First-principles data

Compound; System; Method; Formation enthalpy [eV]
hexagonal niobium disilicide; neutral vacancy on the silicon sublattice, under silicon-rich conditions; r2SCAN meta-GGA; 2.47